Simulation summary

cubic Ni20Zn3B6 (space group No. 225) | r²SCAN | volume of the unit cell 1122 Å³ | number of atoms in the cell 116 | volume per atom 9.670 Å³
rhombohedral MgPtSn (space group No. 166) | r²SCAN | volume of the unit cell (hexagonal axes, 18 atoms) 376.6 Å³ | volume per atom 20.92 Å³
FeTiO3 (space group C2/c) | r²SCAN+U | volume of the unit cell (Z = 8) 436.4 Å³
trigonal CdZnSe2 (space group No. 156) | SCAN | volume of the unit cell 101.6 Å³ | number of formula units Z 1
orthorhombic Sr2PtH6 (space group No. 64) | r²SCAN | volume of the unit cell 434.9 Å³ | number of atoms in the cell 36 | volume per atom 12.08 Å³
monoclinic Pt2Ni2SiGe3 (space group No. 6) | MACE-MPA-0 (machine-learned potential) | volume of the unit cell (8 atoms) 119.7 Å³
monoclinic Sr2ZnAsSb (space group No. 11) | PBEsol | volume of the unit cell (Z = 2) 299.8 Å³
Ca2SnTiO6 (space group P4/mmm) | SevenNet-l3i5 (machine-learned potential) | volume of the unit cell 125.9 Å³ | number of atoms in the cell 10
Li2CaGe (space group Fm-3m) | PBEsol | volume of the unit cell 283.9 Å³ | number of formula units Z 4
orthorhombic Cs2As3 (space group No. 69) | r²SCAN | volume of the unit cell (40 atoms) 1621 Å³
orthorhombic Ta3NbRu2 (space group No. 38) | LDA | volume of the unit cell 190.4 Å³ | number of atoms in the cell 12
orthorhombic NbSi3CGe3 (space group No. 38) | PET-OMAD-S (machine-learned potential) | volume of the unit cell 246.6 Å³ | number of formula units Z 2
trigonal Be8SeO7 (space group No. 156) | r²SCAN | volume of the unit cell 128.3 Å³ | number of formula units Z 1
rhombohedral Sc2Te3 (space group No. 167) | r²SCAN | volume of the unit cell (hexagonal axes) 918.3 Å³ | number of formula units Z 6 | volume per atom 30.61 Å³
hexagonal NdPO4 | r²SCAN | volume of the unit cell (Z = 3) 279.9 Å³
Co2ZnGe (space group Cmmm) | rMS-RPBEl | volume of the unit cell (8 atoms) 92.57 Å³